r²SCAN run on K₂TaVO₆ [P4mm, #99] finished: electron DOS effective mass = 1.4 m0, conduction band effective density of states N_c at 300 K = 4.2e+19 cm^-3, ΔE to next CB = 1.23 eV, hole effective mass m_h* = 1.6 m0, effective hole mass for density of states calculations = 3.8 m0, VB effective density of states at 300 K = 1.9e+20 cm^-3
r²SCAN+rVV10 run on La₆AlTe₂ [P-62m, #189] finished: fractional change in magnetic moment per fractional change in volume = 3.81, bulk modulus = 45.7 GPa
r²SCAN run on Na₉Sn₄ [P6₃/mmc, #194] finished: formation enthalpy = -0.25 eV/atom
r²SCAN run on Pd₁₂GaSb₃ [P4/mmm, #123] finished: bare Drude plasma energy = 3.26 eV, unscreened plasma energy (minimum over polarisation directions) = 2.72 eV, lowest plasmon energy = 13.78 eV, Q_LSP (−ε′/ε″) at 633 nm = 0.12, solar absorptance α_s (opaque) = 38 %, VLT (10 nm film) = 15 %
r²SCAN run on K₂ZnPt₂O₆ [C2/m, #12] finished: valence-band separation E_v1 − E_v2 = 0.00 eV
r²SCAN+rVV10 run on HfZrAl [P6₃/mmc, #194] finished: formation enthalpy = -0.35 eV/atom
r²SCAN+rVV10 run on GaSe2 [P1], at 600 K finished: frequency below which phonons contribute 50% of κ_L = 39 cm⁻¹, frequency below which phonons contribute 90% of κ_L = 91 cm⁻¹
r²SCAN+rVV10 run on Ta(110) on top of thortveitite-structured Y₂Si₂O₇(110) finished: interfacial distance = 2.24 Å
r²SCAN+U run on barium cobalt vanadate [I4₁/acd, #142] finished: EFG tensor eigenvalue V_zz for Ba = -1.46 ×10²¹ V/m², EFG asymmetry parameter η at the Ba site = 0.00, magnitude of the Ba quadrupole coupling constant = 8.33 MHz, highest nuclear quadrupole resonance frequency of barium = 4.17 MHz, EFG tensor eigenvalue V_zz for Co = 9.97 ×10²¹ V/m², EFG asymmetry parameter η at the Co site = 0.16
HSE06 run on Na₂PbI₄ [P2/m, #10] finished: relative energy vs. Cmmm ordering = 38.70 meV/atom
r²SCAN run on Na₃AlB₄O₉ [P2₁/m, #11] finished: volume per atom = 10.5 Å3/atom
r²SCAN with spin–orbit coupling run on SrSb2O4 [C2/m] finished: spin splitting ΔE_VB = 0.00 meV, spin-splitting parameter α of the valence band = 0.00 eV Å, energy separation of the spin-split conduction bands = 0.00 meV, spin-splitting strength α in the conduction band = 0.00 eV Å
PBEsol run on In3Ga2P2Bi3 [C2] finished: lowest optical phonon frequency at Γ (imaginary shown as negative) = 39.95 cm⁻¹
r²SCAN run on NbAgCo3Ni [R3m] finished: lowest optical phonon frequency at Γ (imaginary shown as negative) = 121.9 cm⁻¹
r²SCAN shifted to the HSE06 gap run on CaY₂RhO₆ [P2₁/c, #14] finished: refractive index (589 nm, nearly ⊥ bc plane) = 1.50, RI at 589 nm (5° from the c axis) = 1.71, RI at 589 nm (along b) = 2.13
r²SCAN+rVV10 run on C₁₅H₁₀ClFO₃S [P-1, #2] finished: ⟨V_Bader⟩(C) = 10.1 Å³, ⟨V_Bader⟩(H) = 6.1 Å³, ⟨V_Bader⟩(O) = 16.6 Å³, ⟨V_Bader⟩(S) = 6.7 Å³, ⟨V_Bader⟩(Cl) = 31.1 Å³, ⟨V_Bader⟩(F) = 16.2 Å³
RPBE run on wolframite-type manganese tungstate finished: effective isotropic shear modulus μ = 32.8 GPa, polycrystalline Young's modulus E = 88.3 GPa, effective isotropic Poisson ratio = 0.347, stiffness matrix element C11 = 164 GPa, stiffness matrix element C12 = 50.6 GPa, stiffness matrix element C13 = 81.8 GPa
r²SCAN run on Li₂HfPd₂ [I4/mmm, #139] finished: EFG asymmetry parameter η at the Pd site = 0.00, magnitude of the Pd quadrupole coupling constant = 97.0 MHz, highest nuclear quadrupole resonance frequency of palladium = 29.1 MHz
r²SCAN+rVV10 with HSE06 band edges run on P63/mmc La(0001) on F-43m GaP(111)B (remark: this method failed a lab check: a barrier's change between two metals on one substrate) finished: φ_Bn = 1.33 eV, φ_Bp = 0.88 eV
r²SCAN run on BaAu₂GaGe [I-4m2, #119] finished: elastic stiffness constant C11 = 113 GPa, elastic stiffness constant C12 = 32.5 GPa, elastic stiffness constant C13 = 53.6 GPa, elastic stiffness constant C33 = 87.9 GPa, elastic stiffness constant C44 = 34.2 GPa, elastic stiffness constant C66 = 13.1 GPa
r²SCAN+rVV10 run on KTl₂AsCl₆ [R-3, #148] finished: avg. Bader charge (K) = 0.85 e, avg. Bader charge (Tl) = 0.77 e, avg. Bader charge (As) = 1.38 e, avg. Bader charge (Cl) = -0.63 e
CHGNet 0.3.0 (machine-learned potential) run on Ti₃Co₂Ir₃ [P-62m, #189] (remark: without LO-TO splitting) finished: highest phonon wavenumber at q = 0 (without LO–TO splitting) = 235 cm⁻¹
LDA run on Si₃C [C2/m, #12], (001) biaxial strain, ε = +1.5% finished: volume per atom = 14.7 Å3/atom
r²SCAN+U run on NaPuVBr6 [P-31c] finished: volume per atom = 31.4 Å3/atom
r²SCAN+rVV10 run on Cd₂Sn₂SbP₃ [C2, #5] finished: energy above the ground-state hull = 25 meV/atom, cohesive energy = 2.99 eV/atom, density = 5.16 g/cm³, spin-orbit-corrected formation energy per atom = -0.109 eV/atom
BLYP run on zinc-blende mercury sulfide, under uniaxial strain of +0.5% in the [001] direction finished: lowest optical phonon frequency at Γ (imaginary shown as negative) = 133.4 cm⁻¹
r²SCAN run on ScPd₃Sn₂ [Cmmm, #65] finished: bare Drude plasma energy = 4.33 eV, unscreened plasma energy (minimum over polarisation directions) = 3.36 eV, lowest plasmon energy = 12.82 eV, Q_LSP (−ε′/ε″) at 633 nm = 0.23, solar absorptance α_s (opaque) = 38 %, VLT (10 nm film) = 30 %
r²SCAN+U run on Ca2V3O8 [C2/m] finished: band gap pressure coefficient = -18.5 meV/GPa, calculated band-gap deformation potential dE_g/d ln V = 2.41 eV, calculated slope of the minimum direct gap vs. ln(V/V_0) = 2.48 eV, fractional change in magnetic moment per fractional change in volume = 0.33, bulk modulus = 130 GPa
r²SCAN+U run on LaV(PO4)2 [C2] finished: mean V spin moment together with the spin it induces in its surroundings = 2 μ_B
r²SCAN run on Mg2RuGa6 [P-3m1] finished: L* (CIELAB colour) = 80, a* (CIELAB colour) = 1, CIELAB b* = -4, C*_ab = 4
r²SCANh run on WMo₂O₆ [P-31m, #162] finished: calculated band gap E_g = 1.11 eV
r²SCAN run on HfNb₂Fe [Cmcm, #63] finished: EFG tensor eigenvalue V_zz for Hf = -7.12 ×10²¹ V/m², EFG asymmetry parameter η at the Hf site = 0.16, magnitude of the Hf quadrupole coupling constant = 581 MHz, highest nuclear quadrupole resonance frequency of hafnium = 124 MHz, EFG tensor eigenvalue V_zz for Nb = 2.79 ×10²¹ V/m², EFG asymmetry parameter η at the Nb site = 0.62